First-principles data

formula; space group; method; remark; formation energy [eV per atom]
BiSn4; P21/c; r²SCAN+rVV10; -; 0.13
BaSiGe; P2/c; PET-OMat-S (machine-learned potential); -; -0.41
Mo4SiC2P; P-6m2; DFT (r2SCAN); -; -0.16
eulytine (bismuth orthosilicate); -; BLYP; -; -2.05
K3BiNp2Se6; C2/m; r²SCAN+rVV10; -; -1.51
ZnNi2Ge3; C2221; DFT (r2SCAN); -; -0.15
LaSr2Ge6; P6/mmm; DFT (r2SCAN); -; -0.56
Pd2TaSe4; Pbam; r²SCAN+rVV10; -; -0.61
Sc4CaSi3O13; P63; DFT (r2SCAN); -; -3.44
TcBr3 (technetium(III) bromide); Pmmn; r²SCAN+rVV10; -; -0.50
CaAl2SiO4(OH)4; I41/a; DFT (r2SCAN); -; -2.47
PtTaHf2S8; P3m1; hybrid DFT (HSE06); doubtful: it includes the strain energy of another functional's geometry; -1.24
Li4HCl2Br; P2/m; DFT (PBEsol); -; -1.39
Sn3AgCa4; P4/mmm; DFT (r2SCAN); -; -0.61
La2SeS; P4/mmm; r²SCAN+rVV10; -; -2.35
La2CuIn8; P4/mmm; DFT (r2SCAN); -; -0.44
hexagonal holmium manganite; P63cm; optB86b-vdW; -; -2.87
Hf3FeAl4; P4/mmm; hybrid DFT (HSE06); -; -0.24
ScSi2; I4/mmm; r²SCAN-L; -; -0.18
ZnSr2H6; P-3m1; DFT (r2SCAN); -; -0.44
V2Ba2Se2OF2; I4/mmm; hybrid DFT (HSE06); not the ground state; -2.67
TiZr3Se; Pm-3m; hybrid DFT (HSE06); doubtful: it includes the strain energy of another functional's geometry; -0.05
PdNiFe2; Pmma; DFT (r2SCAN); -; -0.07
D0a Ni3Ta; -; rMS-RPBEl; doubtful: it includes the strain energy of another functional's geometry; -0.35
La2SbO5F; P21/c; DFT (r2SCAN); -; -3.12
AlGe3MoN5; P1; DFT (r2SCAN); -; -0.50
PdTiSb; Pnma; DFT (r2SCAN); -; -0.57
UKS2; R-3m; r²SCAN+rVV10; -; -1.78
Ca7Ge2NbN9; P21/m; DFT (r2SCAN); -; -1.10
chalcopyrite CuAlS2; I-42d; DFT (r2SCAN); -; -0.97
AgAuLa2Mg4; Pm; DFT (r2SCAN); -; -0.40
ZrCuNaSe3; Cmcm; DFT (r2SCAN); -; -1.25